Crystal & Symmetry & Theory & Remark & Result & measured \\
\hline
LaZnF5 & C2/c & DFT (r2SCAN) & - & convex hull distance ΔE_hull 103 meV/atom; atomization energy per atom 4.98 eV atom⁻¹; density 4.37 g/cm³ & - \\
U(C₂O₄)₂·2H₂O & C2/c & r2SCAN+rVV10 & - & convex hull distance ΔE_hull 60 meV/atom; atomization energy per atom 5.46 eV atom⁻¹; density 3.71 g/cm³; ΔEf with SOC -1.527 eV atom⁻¹ & - \\
Fr₂ZnS₂ & Ibam & r2SCAN+rVV10 & - & convex hull distance ΔE_hull 0.0 meV/atom; density 5.82 g/cm³; ΔEf with SOC -1.232 eV atom⁻¹ & - \\
KAg₃Cd(CN)₆ & P312 & DFT (r2SCAN) & - & convex hull distance ΔE_hull 311 meV/atom; atomization energy per atom 4.79 eV atom⁻¹; density 3.10 g/cm³ & - \\
C26H42Si2 & P-1 & r2SCAN+rVV10 & - & convex hull distance ΔE_hull 172 meV/atom; atomization energy per atom 4.44 eV atom⁻¹; density 1.08 g/cm³ & - \\
CuTiF6 & P-1 & r2SCAN+U & - & convex hull distance ΔE_hull 0.0 meV/atom; density 3.69 g/cm³ & - \\
C₅H₈BrIN₂OS & P1̄ & r2SCAN+rVV10 & - & convex hull distance ΔE_hull 192 meV/atom; atomization energy per atom 4.25 eV atom⁻¹; density 2.40 g/cm³; ΔEf with SOC -0.264 eV atom⁻¹ & - \\
KMnTeO₆ & P312 & DFT (r2SCAN) & - & convex hull distance ΔE_hull 93 meV/atom; atomization energy per atom 4.05 eV atom⁻¹; density 3.97 g/cm³; ΔEf with SOC -1.442 eV atom⁻¹ & - \\
K₂EuSi₄O₁₀ & P1̄ & DFT (r2SCAN) & - & convex hull distance ΔE_hull 0.0 meV/atom; atomization energy per atom 5.93 eV atom⁻¹; density 3.12 g/cm³ & - \\
ferroelectric NaNO₂ & - & DFT (r2SCAN) & - & convex hull distance ΔE_hull 29 meV/atom; atomization energy per atom 3.82 eV atom⁻¹; density 2.21 g/cm³ & density = 2.168 g/cm³ (body-centered orthorhombic) \\
Han blue (BaCuSi₄O₁₀) & - & r2SCAN+U & - & convex hull distance ΔE_hull 3 meV/atom; density 3.47 g/cm³ & density = 3.52 g/cm³ (effenbergerite, X-ray density) \\
NiTi2O2(PO4)2 & P21/c & r2SCAN+U & - & convex hull distance ΔE_hull 0.0 meV/atom; density 3.63 g/cm³ & - \\
Mg₁₄MnTiO₁₆ & Pmmm & r2SCAN+U & - & convex hull distance ΔE_hull 63 meV/atom; density 3.80 g/cm³ & - \\
TbBi₂O₄Br & P4/mmm & DFT (r2SCAN) & 4f levels left out & convex hull distance ΔE_hull 0.0 meV/atom; density 8.55 g/cm³; ΔEf with SOC -2.089 eV atom⁻¹ & - \\
RbAcSiO4 & P21/m & DFT (r2SCAN) & - & convex hull distance ΔE_hull 29 meV/atom; atomization energy per atom 5.99 eV atom⁻¹; density 5.20 g/cm³; ΔEf with SOC -3.091 eV atom⁻¹ & - \\
HfB₂O₅ & P2₁/c & DFT (r2SCAN) & - & convex hull distance ΔE_hull 0.0 meV/atom; atomization energy per atom 7.16 eV atom⁻¹; density 6.85 g/cm³; ΔEf with SOC -3.037 eV atom⁻¹ & - \\
CuZnCoF6 & C2/c & r2SCAN+U & - & convex hull distance ΔE_hull 49 meV/atom; density 4.89 g/cm³ & - \\
Ca4SmO(BO3)3 & Cm & DFT (r2SCAN) & 4f levels left out & convex hull distance ΔE_hull 0.0 meV/atom; density 3.69 g/cm³ & - \\
Fr3UCl6 & P21/c & r2SCAN+U & - & convex hull distance ΔE_hull 0.0 meV/atom; density 4.40 g/cm³ & - \\
CoPdPt₂O₆ & Cmmm & r2SCAN+U & - & convex hull distance ΔE_hull 0.0 meV/atom; density 9.74 g/cm³; ΔEf with SOC -0.900 eV atom⁻¹ & - \\
ScPSe₄ & C2/m & r2SCAN+rVV10 & - & convex hull distance ΔE_hull 0.0 meV/atom; atomization energy per atom 3.95 eV atom⁻¹; density 4.20 g/cm³ & - \\
Rb₂Np(PO₄)₂ & P3̄ & DFT (r2SCAN) & - & convex hull distance ΔE_hull 0.0 meV/atom; atomization energy per atom 5.50 eV atom⁻¹; density 4.21 g/cm³; ΔEf with SOC -2.781 eV atom⁻¹ & - \\
C24H20N6O2 & P-1 & r2SCAN+rVV10 & - & convex hull distance ΔE_hull 230 meV/atom; atomization energy per atom 5.17 eV atom⁻¹; density 1.51 g/cm³ & - \\
GeNb₂Te₄ & P2₁/c & r2SCAN+rVV10 & - & convex hull distance ΔE_hull 0.0 meV/atom; atomization energy per atom 4.50 eV atom⁻¹; density 6.90 g/cm³; ΔEf with SOC -0.543 eV atom⁻¹ & - \\